DFT results

AsBaF₅ (Pbcm) by r²SCAN -> CBM effective mass 1.20 m₀